First-principles data

Compound; Symmetry; System; Theory; Ru isomer shift relative to Ru metal [mm/s]; Quadrupole coupling eQV_zz at the Ru site [mm/s]; Principal component of the electric field gradient at the ruthenium site [×10²¹ V/m²]; Ru quadrupolar asymmetry parameter ηQ
orthorhombic Nd3RuO7; Amm2; recoil-free γ-ray resonance absorption by ruthenium-99; r2SCAN; 0.03; 0.64; 8.24; 0.07